Calculated properties

1. YBO3 (R-3c): PBEsol, quasi-harmonic to first order, at constant pressure, with the electrons' part, if any constant-pressure heat capacity at 300 K calculated with PBEsol 83.0 J/(mol K)
2. Tl3BiTe3 (R3c): PBEsol, quasi-harmonic to first order, at constant pressure, with the electrons' part, if any constant-pressure heat capacity at 300 K calculated with PBEsol 179.9 J/(mol K)
3. PrMgPdZn3 (Amm2): PBEsol, quasi-harmonic to first order, at constant pressure, with the electrons' part, if any constant-pressure heat capacity at 300 K calculated with PBEsol 149.4 J/(mol K)
4. ZnGa2GeN4 (I-4): PBEsol, quasi-harmonic to first order, at constant pressure, with the electrons' part, if any constant-pressure heat capacity at 300 K calculated with PBEsol 143.2 J/(mol K)
5. TbNiPdP2 (I-4m2): PBEsol, quasi-harmonic to first order, at constant pressure, with the electrons' part, if any constant-pressure heat capacity at 300 K calculated with PBEsol 118.5 J/(mol K)
6. GaGe2Sb (R3m): PBEsol, quasi-harmonic to first order, at constant pressure, with the electrons' part, if any constant-pressure heat capacity at 300 K calculated with PBEsol 94.8 J/(mol K)
7. Ge2P (F-43m): PBEsol, quasi-harmonic to first order, at constant pressure, with the electrons' part, if any constant-pressure heat capacity at 300 K calculated with PBEsol 68.7 J/(mol K)
8. Ti2Ta (P6/mmm): PBEsol, quasi-harmonic to first order, at constant pressure constant-pressure heat capacity at 300 K calculated with PBEsol 75.0 J/(mol K)
9. AgZn3 (P63/mmc): PBEsol, quasi-harmonic to first order, at constant pressure constant-pressure heat capacity at 300 K calculated with PBEsol 102.0 J/(mol K)
10. FeAl3 (P4_2/mnm): PBEsol, quasi-harmonic to first order, at constant pressure, with the electrons' part, if any constant-pressure heat capacity at 300 K calculated with PBEsol 86.4 J/(mol K)
11. Y3PaC2H4 (P-3m1): PBEsol, quasi-harmonic to first order, at constant pressure constant-pressure heat capacity at 300 K calculated with PBEsol 156 J/(mol K)
12. LuNiCd5 (Cmcm): PBEsol, quasi-harmonic to first order, at constant pressure, with the electrons' part, if any constant-pressure heat capacity at 300 K calculated with PBEsol 178.5 J/(mol K)
13. CsLiCl2 (P4/nmm): PBEsol, quasi-harmonic to first order, at constant pressure, with the electrons' part, if any constant-pressure heat capacity at 300 K calculated with PBEsol 102.4 J/(mol K)
14. YbAg2 (Imma): PBEsol, quasi-harmonic to first order, at constant pressure, with the electrons' part, if any constant-pressure heat capacity at 300 K calculated with PBEsol 77.1 J/(mol K)
15. CaTaN2 (R-3m): PBEsol, quasi-harmonic to first order, at constant pressure, with the electrons' part, if any constant-pressure heat capacity at 300 K calculated with PBEsol 81.2 J/(mol K)
16. TmIr3B2 (P6/mmm): PBEsol, quasi-harmonic to first order, at constant pressure, with the electrons' part, if any constant-pressure heat capacity at 300 K calculated with PBEsol 133.2 J/(mol K)
17. Sc2PtGa3 (P3m1): PBEsol, quasi-harmonic to first order, at constant pressure constant-pressure heat capacity at 300 K calculated with PBEsol 145.8 J/(mol K)
18. LuCo2B2 (I4/mmm): PBEsol, quasi-harmonic to first order, at constant pressure, with the electrons' part, if any constant-pressure heat capacity at 300 K calculated with PBEsol 100.0 J/(mol K)
19. SnP3 (R-3m): PBEsol, quasi-harmonic to first order, at constant pressure, with the electrons' part, if any constant-pressure heat capacity at 300 K calculated with PBEsol 90.4 J/(mol K)
20. TbNi2Ge2 (I4/mmm): PBEsol, quasi-harmonic to first order, at constant pressure, with the electrons' part, if any constant-pressure heat capacity at 300 K calculated with PBEsol 122.0 J/(mol K)
21. PrThB4C4 (P4/m): PBEsol, quasi-harmonic to first order, at constant pressure constant-pressure heat capacity at 300 K calculated with PBEsol 148 J/(mol K)
22. double perovskite Ba2DyTaO6 (I4/m): PBEsol, quasi-harmonic to first order, at constant pressure constant-pressure heat capacity at 300 K calculated with PBEsol 213 J/(mol K)
23. Hf3AlN (Cmcm): PBEsol, quasi-harmonic to first order, at constant pressure constant-pressure heat capacity at 300 K calculated with PBEsol 112.0 J/(mol K) [observed: Hf3AlN (phase not stated): heat capacity = 124 J/(mol K) (ceramic, 298 K)]
24. YB2C2 (P4/mbm): PBEsol, quasi-harmonic to first order, at constant pressure, with the electrons' part, if any constant-pressure heat capacity at 300 K calculated with PBEsol 72.0 J/(mol K)